DFT results

[PET-OMat, harmonic, at constant volume, on a structure that the potential relaxed and DFT didn't] CoY5CsI8 [P4/m]: harmonic vibrational heat capacity at T = 298 K using a machine-learning force field (MLFF) = 366 J/(mol K)
[a learned potential, quasi-harmonic to first order, at constant pressure, on a structure that the potential relaxed and DFT didn't] Au3Ba4 [I-43d]: constant-pressure heat capacity at room temperature from a machine-learning potential = 177.1 J/(mol K)